First-principles data

Crystal	Symmetry	Theory	Result
SnHg₃S₄	P-43m	HSE06	cell volume V (Z = 1) 222.5 Å³
LiMgAs	F-43m	PBEsol	volume of the conventional unit cell (12 atoms) 233.0 Å³; volume per atom 19.42 Å³
TiZn4	Imma	r²SCAN+rVV10	cell volume 287.8 Å³; number of formula units Z 4; volume per atom 14.39 Å³
BeWSiO₆	P312	r2SCAN	cell volume V (9 atoms) 76.41 Å³
Zr₂Ta₃Si₄	P2₁/c	MACE-MPA-0 (machine-learned potential)	cell volume V (Z = 2) 302.7 Å³
Po₃SeS₅	P1	rVV10	volume of the unit cell (9 atoms) 248.9 Å³
CaLa	P-6m2	PET-OMat-S (machine-learned potential)	cell volume (2 atoms) 77.52 Å³
CuFeSe₂	P-42m	PBEsol	unit cell volume (Z = 2) 157.4 Å³
Ti₃WRu₃Co	P4mm	MACE-MPA-0 (machine-learned potential)	conventional cell volume (8 atoms) 114.4 Å³
KNa₂YI₆	R3	r²SCAN+rVV10	unit-cell volume (hexagonal axes, 30 atoms) 1209 Å³
CaMgSe2	R-3m	SevenNet-l3i5 (machine-learned potential)	cell volume V (hexagonal axes) 283.9 Å³; number of formula units Z 3
YSc2AlN4	R3m	TM	cell volume V (hexagonal axes) 273.8 Å³; number of formula units Z 3; volume per atom 11.41 Å³
Be₃ZnSeTe₃	R3m	r2SCAN	volume of the conventional unit cell (hexagonal axes) 545.6 Å³; number of atoms in the cell 24
Sr₂CaP₂	P3m1	LAK	conventional cell volume (Z = 1) 153.9 Å³; volume per atom 30.79 Å³
ZrTa2C3	P-3m1	r²SCAN+SOC	unit cell volume (6 atoms) 70.02 Å³
CsNaS	P4/nmm	r2SCAN	unit cell volume 181.7 Å³; number of atoms in the cell 6; volume per atom 30.28 Å³
CoZn₂Si	F-43m	r2SCAN	unit cell volume (16 atoms) 193.6 Å³
MgVCrCuZnSn	Cm	r2SCAN	cell volume V (Z = 8) 766.1 Å³
GaInO3	R3	PBEsol	unit cell volume (hexagonal axes) 347.1 Å³; number of atoms in the cell 30
CaF2-type CoSi₂	-	B3LYP	unit-cell volume 153.7 Å³; number of atoms in the cell 12
Rb₃Bi₃Te₂SSe₃	Cm	PBEsol	unit cell volume (24 atoms) 789.4 Å³
V₄CuTe₈	F-43m	r2SCAN	unit cell volume 1326 Å³; number of formula units Z 4
GePb3C6	R3m	LDA	volume of the conventional unit cell (hexagonal axes) 408.8 Å³; number of atoms in the cell 30; volume per atom 13.63 Å³
livingstonite (HgSb₄S₈)	-	HSE06	unit cell volume (Z = 8) 2709 Å³
ZnMn₄Fe₂O₇	C2/m	r²SCAN+U	unit cell volume 296.0 Å³; number of atoms in the cell 28
SnGeSeTe	R3m	LDA	volume of the conventional unit cell (hexagonal axes, 12 atoms) 311.4 Å³
Ta₃W₂Ru	P4/mmm	optB88-vdW	conventional cell volume 99.74 Å³; number of atoms in the cell 6
Na5BiO4	P-1	r2SCAN	unit cell volume (Z = 2) 308.6 Å³
WSSe	Cm	rev-vdW-DF2	volume of the unit cell 232.1 Å³; number of atoms in the cell 12
Na3LiCuTeO6	C2	r2SCAN	unit-cell volume (24 atoms) 262.6 Å³; volume per atom 10.94 Å³
TiV₂Ga₃	Cmmm	r2SCAN	cell volume V (12 atoms) 171.1 Å³; volume per atom 14.26 Å³
In₂AlP₂Sb	P3m1	PBEsol	conventional cell volume (6 atoms) 158.7 Å³